DFT results

Heusler Ni₂VSn was studied in BEEF-vdW, where its conventional cell volume equals 225.9 Å³ and its number of atoms in the cell equals 16.